DFT results

Within r2SCAN, Gd3In5O12 (Ia-3d) (remark: not an altermagnet, but too close in energy to one to be ranked) is found to have a spin polarisation of a current along its best direction of 0.00 %, a largest altermagnetic splitting of 0.00 eV and a mean altermagnetic splitting of 0.000 eV.
Within r2SCAN, Mn6N (C2/m) (remark: not an altermagnet) is found to have a spin polarisation of a current along its best direction of 0.00 %, a largest altermagnetic splitting of 0.00 eV and a mean altermagnetic splitting of 0.000 eV.
Within r2SCAN+U, Co2V2O7 (C2/c) (remark: not an altermagnet) is found to have a spin polarisation of a current along its best direction of 0.00 %, a largest altermagnetic splitting of 0.00 eV and a mean altermagnetic splitting of 0.000 eV.